TiNbN2 (Pmm2, #25) by SevenNet-l3i5 (machine-learned potential) -> unit cell volume (4 atoms) 42.18 Å³
In5Sb4As (R3m) by PBEsol -> volume of the conventional unit cell (hexagonal axes, 30 atoms) 1001 Å³
CuHg2GaTe2S2 (C2, #5) by LDA -> volume of the conventional unit cell (Z = 2) 403.1 Å³
LiMn2F5 (Cmcm, #63) by r2SCAN+U -> unit cell volume 432.6 Å³, number of atoms in the cell 32